Crystal, Space group, Method, Result
BaAt2O7H2, "C2/c, monoclinic", r2SCAN, unit-cell volume 706.6 Å³; number of atoms in the cell 48
BNbO4, "I-4, tetragonal", LDA+U, unit-cell volume 216.8 Å³; number of atoms in the cell 12; volume per atom 18.07 Å³
NaLuRuH6, "F-43m, cubic", r2SCAN, unit-cell volume (36 atoms) 326.2 Å³
CdGa4As4S, "R3m, rhombohedral", r2SCAN, "unit-cell volume (hexagonal axes, 30 atoms) 696.3 Å³"
Si4TeS7, "P1, triclinic", r2SCAN+D3(BJ), unit-cell volume 313.0 Å³; number of formula units Z 1; volume per atom 26.09 Å³
CsRbCd2Bi2, P4mm, r2SCAN+SOC, unit-cell volume 230.9 Å³; number of atoms in the cell 6
Hf3ZrO8, I-42m, PBEsol, unit-cell volume (24 atoms) 260.8 Å³
V2MoO4, "Imma, orthorhombic", r2SCAN+U, unit-cell volume (Z = 4) 323.1 Å³; volume per atom 11.54 Å³
Sc2O3, "R-3, rhombohedral", r2SCAN, unit-cell volume (hexagonal axes) 372.3 Å³; number of atoms in the cell 30; volume per atom 12.41 Å³
ZrW2C3, "Immm, orthorhombic", PET-OMAD-S (machine-learned potential), unit-cell volume 131.1 Å³; number of formula units Z 2; volume per atom 10.92 Å³
Cs2KAgF6, "Fm-3m, cubic", r2SCAN, unit-cell volume 780.1 Å³; number of atoms in the cell 40; volume per atom 19.50 Å³
Sr2CdSb2, "Cmc2_1, orthorhombic", PBEsol, unit-cell volume 651.8 Å³; number of atoms in the cell 20
TaC, "R3m, rhombohedral", rev-vdW-DF2, "unit-cell volume (hexagonal axes, Z = 6) 155.3 Å³; volume per atom 12.94 Å³"
RaN2, C2/c, r2SCAN, unit-cell volume 242.1 Å³; number of atoms in the cell 12
Ga2AlAs3, "Imm2, orthorhombic", PBE, unit-cell volume 284.4 Å³; number of formula units Z 2
Sc5Pt4Hg, "R-3m, rhombohedral", r2SCAN, unit-cell volume (hexagonal axes) 551.7 Å³; number of atoms in the cell 30
Sb2OSe2, "C2, monoclinic", vdW-DF-cx, unit-cell volume (Z = 2) 227.3 Å³
Pb2Hf5ZrO14, "Pm, monoclinic", r2SCAN, unit-cell volume 317.8 Å³; number of atoms in the cell 22
NaLiMgZrSe4, "P2/m, monoclinic", r2SCAN, unit-cell volume 174.8 Å³; number of atoms in the cell 8
MgGa2Se2S2, "C2, monoclinic", LDA, unit-cell volume (14 atoms) 313.3 Å³; volume per atom 22.38 Å³
Ba2BiAlO6, "P-3m1, trigonal", r2SCAN, unit-cell volume (30 atoms) 417.0 Å³
Cs2AuAsI6, "Fm-3m, cubic", PET-MAD-S 1.6 (machine-learned potential), unit-cell volume (Z = 4) 1592 Å³
Cs2SnCl3I3, "R3m, rhombohedral", PBE, "unit-cell volume (hexagonal axes, Z = 3) 1122 Å³; volume per atom 41.54 Å³"
CaFe31, "Fm-3m, cubic", r2SCAN, unit-cell volume (128 atoms) 1558 Å³